First-principles data

When BiWO4 (Pna21) (transition: Néel) is calculated with HSE06 fit to orders, Monte Carlo, the T_N from exchange constants fitted to HSE06 energies of spin configurations is 64 K.